{"compound": "Ca2Nb2O7", "space_group": "C2/m", "method": "HSE06 hybrid DFT", "unit cell volume [Å³]": 351.9, "number of atoms in the cell": 22, "volume per atom [Å³]": 16.00}
{"compound": "CdPbSnSe3", "space_group": "P3m1", "method": "LAK", "unit-cell volume [Å³]": 181.5, "number of atoms in the cell": 6}
{"compound": "YScGa2N4", "space_group": "P4/mmm", "method": "DFT (PBEsol)", "unit cell volume (8 atoms) [Å³]": 91.74}
{"compound": "Ca8Rh2Zn", "space_group": "Cm", "method": "r2SCAN meta-GGA", "unit-cell volume (Z = 2) [Å³]": 667.3}
{"compound": "A15 Mo3Ga", "space_group": "Pm-3n", "method": "SevenNet-0 (machine-learned potential)", "cell volume V [Å³]": 123.7, "number of atoms in the cell": 8}
{"compound": "Li5NI2", "space_group": "Immm", "method": "r2SCAN meta-GGA", "cell volume (Z = 2) [Å³]": 322.4}
{"compound": "Ta3BC2", "space_group": "Cmcm", "method": "r2SCAN meta-GGA", "unit cell volume [Å³]": 269.3, "number of atoms in the cell": 24}
{"compound": "IrGa", "space_group": "Pnma", "method": "BEEF-vdW", "cell volume V (Z = 4) [Å³]": 124.0}
{"compound": "SrPtB", "space_group": "P-6m2", "method": "DFT (PBEsol)", "volume of the conventional unit cell [Å³]": 55.89, "number of atoms in the cell": 3, "volume per atom [Å³]": 18.63}
{"compound": "C20H10N4S2", "space_group": "P-1", "method": "rVV10", "cell volume V (Z = 1) [Å³]": 397.4}
{"compound": "Y3AuC2", "space_group": "P6_3/mmc", "method": "r2SCAN meta-GGA", "cell volume V [Å³]": 232.8, "number of formula units Z": 2}
{"compound": "AcCoC2", "space_group": "Amm2", "method": "r2SCAN meta-GGA", "volume of the conventional unit cell [Å³]": 117.2, "number of atoms in the cell": 8, "volume per atom [Å³]": 14.65}
{"compound": "Lu2V2O7", "space_group": "P-1", "method": "r2SCAN+U", "cell volume V (Z = 2) [Å³]": 306.9}
{"compound": "TaW2Pd", "space_group": "P4/nmm", "method": "r2SCAN meta-GGA", "cell volume (8 atoms) [Å³]": 128.7}
{"compound": "RbIF6", "space_group": "R-3", "method": "DFT (PBEsol)", "cell volume (hexagonal axes) [Å³]": 424.9, "number of formula units Z": 3}
{"compound": "CoSn(PO4)2", "space_group": "P2_1/m", "method": "r2SCAN+U", "unit-cell volume [Å³]": 285.4, "number of formula units Z": 2, "volume per atom [Å³]": 11.89}
{"compound": "Ni2CuSb", "space_group": "Fm-3m", "method": "r2SCAN meta-GGA", "unit-cell volume [Å³]": 208.0, "number of atoms in the cell": 16, "volume per atom [Å³]": 13.00}
{"compound": "KCr(C2O4)2·2H2O", "space_group": "C2/m", "method": "r2SCAN+U", "volume of the conventional unit cell [Å³]": 468.4, "number of atoms in the cell": 40}
{"compound": "Cu2SnCl4", "space_group": "I422", "method": "r2SCAN+rVV10", "unit-cell volume [Å³]": 299.0, "number of formula units Z": 2}
{"compound": "Ga6P2BiSb3", "space_group": "P3m1", "method": "r2SCAN+D3(BJ)", "volume of the unit cell (Z = 1) [Å³]": 311.7, "volume per atom [Å³]": 25.98}
{"compound": "WMoGeSi3", "space_group": "Cm", "method": "DFT (PBEsol)", "volume of the conventional unit cell [Å³]": 164.6, "number of formula units Z": 2}
{"compound": "CsCl-type LiAg", "space_group": "Pm-3m", "method": "PET-OMat-S (machine-learned potential)", "unit cell volume (Z = 1) [Å³]": 32.20, "volume per atom [Å³]": 16.10}
{"compound": "face-centered cubic Ag", "method": "r2SCAN, at 300 K with vibrations", "cell volume (4 atoms) [Å³]": 70.52, "volume per atom [Å³]": 17.63}
{"compound": "Rb2Cd2OS2", "space_group": "P-1", "method": "r2SCAN meta-GGA", "unit cell volume (Z = 1) [Å³]": 177.9, "volume per atom [Å³]": 25.41}
{"compound": "In5AlP5Bi", "space_group": "P3m1", "method": "PET-OMAD-S (machine-learned potential)", "unit-cell volume (Z = 1) [Å³]": 314.2}
{"compound": "Co7Si4", "space_group": "P-6m2", "method": "WC", "volume of the conventional unit cell (Z = 1) [Å³]": 121.9}
{"compound": "ScCuIn", "space_group": "F-43m", "method": "optB88-vdW", "volume of the unit cell [Å³]": 245.0, "number of atoms in the cell": 12}
{"compound": "Ag4AuBi", "space_group": "C2", "method": "DFT-LDA", "unit-cell volume (12 atoms) [Å³]": 215.7}
{"compound": "CrTaS2Se2", "space_group": "P3m1", "method": "DFT-LDA", "unit cell volume [Å³]": 106.1, "number of formula units Z": 1}
{"compound": "Ta7Cr", "space_group": "C2/m", "method": "DFT (PBEsol)", "volume of the unit cell (16 atoms) [Å³]": 270.2}
{"compound": "Rb3TlLa2In2O8", "space_group": "C2/m", "method": "HSE06 hybrid DFT", "unit cell volume (Z = 2) [Å³]": 563.0}
{"compound": "ZnWO4", "space_group": "P2/c", "method": "r2SCANh", "cell volume V [Å³]": 130.7, "number of formula units Z": 2, "volume per atom [Å³]": 10.89}